First-principles data

Compound; Symmetry; Theory; Result
Sn17BSe35F; Cm; r2SCAN+rVV10; "unit-cell volume 2824 Å³; number of formula units Z 2"
tetragonal strontium zirconate; -; MACE-MPA-0 (machine-learned potential); "unit-cell volume 288.4 Å³; number of atoms in the cell 20"
perovskite KNiF3; Pm-3m; vdW-DF2; "unit-cell volume 69.20 Å³; number of atoms in the cell 5; volume per atom 13.84 Å³"
S1 Se7 Si3 Sn1; P1, no. 1; DFT-r2SCAN; "unit-cell volume 330.4 Å³; number of formula units Z 1"
gamma-tin nitride; -; BEEF-vdW; "unit-cell volume 768.9 Å³; number of atoms in the cell 56"
titanium molybdenum silicide (Ti3MoSi4); Pm, no. 6; PET-MAD-S 1.6 (machine-learned potential); "unit-cell volume 115.7 Å³; number of atoms in the cell 8; volume per atom 14.46 Å³"
Cd8 S7 Se1; P3m1, no. 156; DFT-PBEsol; "unit-cell volume 401.7 Å³; number of formula units Z 1"
intermetallic Eu3Bi2; P-3m1, no. 164; DFT-PBEsol; "unit-cell volume 178.2 Å³; number of atoms in the cell 5"
Si4C2SnGe; Pm; PBE+D3(BJ); unit-cell volume (8 atoms) 133.4 Å³
calcium iron vanadium oxide (Ca30FeVO32); P4/mmm, no. 123; r2SCAN+U; "unit-cell volume (Z = 1) 865.9 Å³; volume per atom 13.53 Å³"
rubidium phosphide; P63/mmc, no. 194; DFT-HSE06; "unit-cell volume (Z = 2) 327.3 Å³; volume per atom 40.92 Å³"
lithium rhodium aluminum oxide (Li2RhAlO4); P-3m1, no. 164; SCAN; "unit-cell volume 85.19 Å³; number of formula units Z 1; volume per atom 10.65 Å³"
cobalt monoboride; P63/mmc, no. 194; MS-PBEl; "unit-cell volume 32.06 Å³; number of formula units Z 2; volume per atom 8.015 Å³"
wurtzite ZnS; P63mc; DFT-r2SCAN; "unit-cell volume (Z = 2) 78.29 Å³; volume per atom 19.57 Å³"
ferric titanate; Pm, no. 6; r2SCAN+U; unit-cell volume (16 atoms) 235.5 Å³
Cs2CeF6; P-3m1; DFT-r2SCAN; "unit-cell volume 186.9 Å³; number of formula units Z 1"